First-principles data

ordered Cs₁.₅Rb₁.₅Sr₂NbO₆ (C2/m) was studied in an estimate of Ce³⁺'s light (r2SCAN+U ΔSCF and a learned potential's force constants), where its estimated Stokes shift for trivalent cerium equals 0.50 eV and its predicted full width at half maximum of each of the two Ce³⁺ emission sub-bands at room temperature equals 298 meV.
Within r2SCAN, an Al₃Mo₈N₁₆(0001) slab (P6₃/mmc) is found to have an electron work function of 7.1 eV.
Within HSE06 + spin-orbit coupling, hole transport in PbTi₂O₅ (Pmmn) is found to have a Seebeck coefficient S at T = 600 K and doping concentration 1e+18 cm⁻³ of 705 μV K⁻¹, a Seebeck coefficient S at T = 600 K and doping concentration 1e+19 cm⁻³ of 506 μV K⁻¹, a Seebeck coefficient S at T = 600 K and doping concentration 1e+20 cm⁻³ of 310 μV K⁻¹ and a Seebeck coefficient S at T = 600 K and doping concentration 1e+21 cm⁻³ of 131 μV K⁻¹.
Rb5Np2Cl12 (P-1) was studied in r2SCAN+U, where its Np–Cl nearest-neighbor distance equals 2.68 Å and its Rb–Cl nearest-neighbor distance equals 3.14 Å.
Within HSE06 + spin-orbit coupling, hole transport in Se (C222₁) is found to have a Seebeck coefficient S at T = 900 K and doping concentration 1e+18 cm⁻³ of 778 μV K⁻¹, a Seebeck coefficient S at T = 900 K and doping concentration 1e+19 cm⁻³ of 579 μV K⁻¹, a Seebeck coefficient S at T = 900 K and doping concentration 1e+20 cm⁻³ of 384 μV K⁻¹ and a Seebeck coefficient S at T = 900 K and doping concentration 1e+21 cm⁻³ of 201 μV K⁻¹.
Mg₅NiIn (P4/mmm) ((001)-plane biaxial strain: +1.5%) was studied in N12, where its cell volume per atom equals 20 Å³/atom.
Within HSE06, ordered In₀.₂₅Al₀.₇₅As₀.₂₅Sb₀.₇₅ (Cm) (under biaxial strain of +3% in the (001) plane, other dimensions fixed) is found to have a calculated E_gap of 0.7 eV.
Within r2SCAN, Ca and Ti on each other's sites in Ca2Ti3O8 (C2/m) (charge: 0) is found to have a total energy change on exchanging the positions of two nearby atoms of 2.45 eV.
Ba₆PdAg₅ (Cmmm) was studied in r2SCAN, where its elastic constant C11 equals 43.3 GPa, its elastic constant C12 equals 19.8 GPa, its elastic constant C13 equals 19.0 GPa, its elastic constant C22 equals 44.4 GPa, its elastic constant C23 equals 19.0 GPa and its elastic constant C33 equals 45.0 GPa.
C3HClS3 (P21/c) was studied in r2SCAN+rVV10, where its elastic constant C46 equals 1.5 GPa.
CoGaV₃Se₈ (R3m) was studied in r2SCAN, where its cell volume per atom equals 21 Å³/atom.
a MgZr₄O₉(311) slab (C2/m) was studied in r2SCAN, where its surface formation energy equals 1.1 J/m².
Within r2SCAN, Er₂AlSi₂ (Immm) is found to have a 400–700 nm absorption cross section per volume of a sphere in water in the small-particle limit of 12 μm²/μm³ and a 700–1350 nm absorption cross section per volume of a sphere in water in the small-particle limit of 4.8 μm²/μm³.
Within r2SCAN+U and HSE06, MnHfO₄ (P2/c) is found to have a highest polar longitudinal optical phonon frequency of 778 cm^-1.
Within r2SCAN + spin-orbit coupling, hole transport in CaP₂N₄ (Cc) is found to have a Seebeck coefficient S at room temperature and doping concentration 1e+18 cm⁻³ of 614 μV K⁻¹, a Seebeck coefficient S at room temperature and doping concentration 1e+19 cm⁻³ of 416 μV K⁻¹, a Seebeck coefficient S at room temperature and doping concentration 1e+20 cm⁻³ of 228 μV K⁻¹ and a Seebeck coefficient S at room temperature and doping concentration 1e+21 cm⁻³ of 86 μV K⁻¹.
Y on Au's site in Y3Au3Bi4 (I-43d) was studied in r2SCAN+rVV10 with HSE06 band edges, where its ZPL of the conduction-band-to-defect transition (initial charge state +2) equals 0.39 eV, its lattice relaxation energy for electron capture by the +2 charge state equals 0.10 eV, its average phonon energy ⟨ħω⟩ for electron trapping at a defect of charge +2 equals 11 meV, its S (Huang–Rhys, lower bound) for e⁻ capture at q = +2 equals 9.2, its classical barrier for electron capture by multiphonon emission at a center of charge +2 equals 0.21 eV and its PL band maximum ħω_max for radiative capture of a CBM electron in charge state +2 equals 0.29 eV.